Calculated properties

1. LaHfBiO6 in P312: GGA-PBEsol bulk modulus 124 GPa